{"compound": "Be5Fe", "space_group": "F-43m", "system": "spins antiparallel between neighbouring (111) planes", "method": "r²SCAN", "cell volume per atom [Å3/atom]": 8.5}
{"compound": "D022 NbNi3", "method": "HSE", "lowest optical-branch frequency at the BZ center (negative for an imaginary mode) [1/cm]": 183.8}
{"compound": "YRu2GeP", "space_group": "I4mm", "system": "Cu at the Ru position (Cu(Ru)), 1 of 10 replaced", "method": "HSE", "substitution energy [eV]": 1.82}
{"compound": "BaMnF6", "space_group": "R-3", "method": "r2SCAN+U", "Curie–Weiss θ [K]": -0.37}
{"compound": "NiPt2", "space_group": "Cmcm", "method": "r²SCAN", "reflectivity (450 nm) [%]": 66, "reflectivity (550 nm) [%]": 72, "reflectivity (633 nm) [%]": 74, "reflectivity (650 nm) [%]": 74}
{"compound": "ScIn2Sn", "space_group": "P4/mmm", "method": "r²SCAN", "worst-axis ρ_0λ [×10⁻¹⁶ Ω m²]": 12.7}
{"compound": "Hf5ZrN4O6", "space_group": "Cm", "system": "neutral Hf vacancy (site 4 of 5), 32-atom cell", "method": "GGA-PBEsol", "net magnetic moment of the simulation cell (spin only) [μB]": 4, "maximum local spin moment [μB]": 1.092}
{"compound": "TiSe5", "space_group": "Cmcm", "system": "300 K", "method": "r2SCAN+rVV10", "remark": "metallic, and in good metals electrons carry most of the heat; the lattice part leaves out scattering by electrons, so may be too high", "intragrain lattice thermal conductivity along a for a grain size of 100 nm [W/mK]": 6.0, "phonon thermal conductivity in the b direction inside one 100 nm grain [W/mK]": 0.51, "intragranular κ_lat along the c axis (grain size 100 nm) [W/mK]": 2.3}